apatite-type Sr5(PO4)3Br | r2SCAN meta-GGA | elastic modulus c11: 112 GPa | elastic modulus c12: 33.7 GPa | elastic modulus c13: 55.2 GPa | elastic modulus c33: 159 GPa | elastic modulus c44: 40.4 GPa
Ga2 S1 Se1 Te1 (Pm) | DFT-LDA (remark: doubtful: it includes the strain energy of another functional's geometry) | enthalpy of formation: -0.47 eV per atom
HgP2 (P63/mmc) | r2SCAN with spin–orbit coupling (remark: The undoped crystal's own electrons and holes change the coefficient by 10 μV/K or more up to 10¹⁹ per cm³ at 600 K and up to 10²⁰ at 900 K, and the second set's often at heavier doping and lower temperature too. Those values, of which some even have their sign reversed, hang on the gap, and on giving electrons and holes the same relaxation time. r2SCAN usually makes a gap too narrow. HSE06 gives these bands a gap of 0.27 eV) | relaxation-time-normalized electrical conductivity of the undoped crystal at 300 K: 0.0028 ×10¹⁸ per Ω m s | relaxation-time-normalized electrical conductivity of the undoped crystal at 600 K: 0.29 ×10¹⁸ per Ω m s | relaxation-time-normalized electrical conductivity of the undoped crystal at 900 K: 2.0 ×10¹⁸ per Ω m s
K3TmY2S6 (C2/m) | r2SCAN+rVV10 | enthalpy of formation: -2.21 eV per atom
Mg1 Ni2 Zn1 (P4/mmm) | r2SCAN meta-GGA | average atomic basin volume of magnesium from Bader analysis: 4.9 Å^3 | average atomic basin volume of nickel from Bader analysis: 15.6 Å^3 | average atomic basin volume of zinc from Bader analysis: 13.5 Å^3
Bi2 Fe1 Pt1 Zr2 (I-42d) | r2SCAN meta-GGA | upper limit of the phonon spectrum: 272 1/cm | ωLO,max at Γ: 268 1/cm | average phonon frequency: 148 1/cm | Debye temperature from the mean phonon frequency: 284 K | width of the largest phonon bandgap: 0 1/cm | ZPVE: 27.5 meV per atom
ZrTiAuN (Cmcm) | r2SCAN meta-GGA | Fermi-level DOS projected onto Zr 4d orbitals (per eV per Zr atom): 0.50 | Fermi-level DOS projected onto Ti 3d orbitals (per eV per Ti atom): 0.44 | Fermi-level DOS projected onto Au 5d orbitals (per eV per Au atom): 0.046 | Fermi-level DOS projected onto N 2p orbitals (per eV per N atom): 0.040
2H-tungsten diselenide (P63/mmc), O_Se–P_Se | r2SCAN meta-GGA | ε(0/−1) − Ev: 0.04 eV
Hf9 Hg1 Sn2 (P4/mmm) | r2SCAN meta-GGA | shear modulus: 59 GPa | Young's modulus (Y): 151 GPa
Mg2 N2 Zn1 (I4/mmm) | HSE06 hybrid DFT | calculated VBM–CBM gap: 1.36 eV
AlBr3 (P21/c) | HSE06 hybrid DFT | calculated minimum vertical gap between the valence and conduction bands: 5.21 eV | calculated band gap including spin-orbit coupling: 5.15 eV
Ca6 Se5 (C2/m) | r2SCAN+rVV10 | K0: 46 GPa